First-principles data

With a learned potential, we obtain for amorphous As₂₇Te₇₃ a mass density ρ_m of 5.609 g/cm3, a total atom concentration of 29.792 atoms/nm³ and a mean coordination number ⟨r⟩ of 2.554. With r2SCAN+rVV10, we obtain for amorphous 76.5SiO₂·19.8B₂O₃·3.7P₂O₅ (remark: a learned potential made the glass) a material density of 2.119 g/cm3, an E of 42.904 GPa, a cation coordination number (mean) of 3.690, an avg. bond length of 1.549 Å and a formation energy of -2.790 eV atom⁻¹. Calculations on Fe₃O₂F₂ in No. 51 with r2SCAN+U yield a D_calc of 4.70 g/cm3. Calculations on amorphous Ag₂₀Sb₂₃Se₇S₅₀ with r2SCAN+rVV10 (remark: a learned potential made the glass) yield a material density of 4.896 g/cm3, an E of 27.958 GPa, an avg. bond length of 2.564 Å and a formation energy of -0.121 eV atom⁻¹. With r2SCAN+U, we obtain for VInZnO₄ in No. 12 a D_calc of 5.99 g/cm3. Calculations on Sr7Mg16CdP16 in Cm (no spin) with r2SCANh yield a D_calc of 2.92 g/cm3. Calculations on amorphous 86.4SiO₂·13.6Al₂O₃ with r2SCAN+rVV10 (remark: a learned potential made the glass) yield a material density of 2.289 g/cm3, an E of 69.729 GPa, a cation coordination number (mean) of 3.995, an avg. bond length of 1.645 Å and a formation energy of -2.977 eV atom⁻¹. With r2SCAN+rVV10, we obtain for amorphous As₁₈Se₈₂ (remark: a learned potential made the glass) a material density of 4.278 g/cm3, an E of 12.744 GPa, a mean coordination of 2.173, an avg. bond length of 2.391 Å and a formation energy of 0.041 eV atom⁻¹. Calculations on NiFe₃P₂ in No. 38 with DFT-r2SCAN yield a D_calc of 7.25 g/cm3, a signed distance to the hull of all other phases (positive above) of 23 meV per atom, a cohesive energy of 4.59 eV atom⁻¹ and a density of states at the Fermi energy of 0.54 per eV per atom. Calculations on amorphous Si20Ge14Sb10S45.9Se10.1 with a learned potential yield a mass density ρ_m of 2.778 g/cm3, a total atom concentration of 33.032 atoms/nm³ and a mean coordination number ⟨r⟩ of 2.793. Calculations on BiZrHf in No. 139 with DFT-r2SCAN yield a D_calc of 11.23 g/cm3, an average nearest-neighbour interatomic distance of 2.978 Å, a cell length a of 4.254 Å, a unit cell dimension c of 15.65 Å and an average distance from the Hf site to its 5 nearest neighbors of 3.014 Å. With r2SCAN+U, we obtain for Ti₃K₅F₁₄ in No. 128 a D_calc of 2.89 g/cm3 and a signed distance to the hull of all other phases (positive above) of 0 meV per atom.